With r2SCAN+rVV10, we obtain for TlReCl6 (space group R-3) a Re-site μ_spin magnitude (incl. SOC) of 1.20 μB and a net spin magnetisation including spin-orbit coupling of 1.94 μB per formula unit.
With r2SCAN+U, we obtain for PbRhPuO6 (space group P-31c) a Pu-site μ_spin magnitude (incl. SOC) of 1.38 μB.
Calculations on Na4RhPu3S8 (space group R-3m) with r2SCAN yield a Rh-site μ_spin magnitude (incl. SOC) of 0.27 μB, a Pu-site μ_spin magnitude (incl. SOC) of 4.47 μB and a net spin magnetisation including spin-orbit coupling of 14.54 μB per formula unit.
Calculations on Ag3OsBr2Cl6 (space group C2/m) with r2SCAN+rVV10 yield an Os-site μ_spin magnitude (incl. SOC) of 1.19 μB.